Simulation summary

Calculations on hexagonal KSi<sub>3</sub>VO<sub>9</sub> (space group No. 188) with PBE+U yield a cell volume V (28 atoms) of 381.9 Å³. With DFT-HSE06, we obtain for hexagonal RbICl<sub>2</sub> (space group No. 194) a unit cell volume (Z = 2) of 382.7 Å³. With r²SCAN+rVV10, we obtain for LiBaNdS3 (space group Pnma) a volume of the unit cell (24 atoms) of 595.9 Å³. Calculations on Cr3PbP (space group P-421m) with PET-OMat-S (machine-learned potential) yield a unit-cell volume of 161.1 Å³ and a number of formula units Z of 2. With DFT-HSE06, we obtain for AlB2-type CrB<sub>2</sub> a volume of the conventional unit cell of 23.85 Å³ and a number of atoms in the cell of 3. With DFT-r2SCAN, we obtain for cubic ScCrTcRu (space group No. 216) a unit cell volume of 231.7 Å³ and a number of atoms in the cell of 16. With DFT-PBEsol, we obtain for orthorhombic InGaAsP (space group No. 25) a cell volume V (4 atoms) of 95.83 Å³. Calculations on Fe3Ag (space group Pm-3m) with DFT-PBEsol yield a unit cell volume (4 atoms) of 50.33 Å³. Calculations on monoclinic Al<sub>2</sub>Si<sub>2</sub>O<sub>7</sub> (space group No. 12) with DFT-PBEsol yield a volume of the unit cell (Z = 2) of 215.6 Å³. With DFT-r2SCAN, we obtain for trigonal NiAuIn<sub>2</sub> (space group No. 164) a cell volume of 78.68 Å³ and a number of atoms in the cell of 4. Calculations on monoclinic Zn<sub>3</sub>CdSi<sub>4</sub>As<sub>8</sub> (space group No. 5) with DFT-r2SCAN yield a conventional cell volume of 707.0 Å³ and a number of atoms in the cell of 32. With r²SCAN+U, we obtain for tetragonal NaMnSbO<sub>4</sub> (space group No. 129) a unit cell volume (Z = 2) of 179.1 Å³.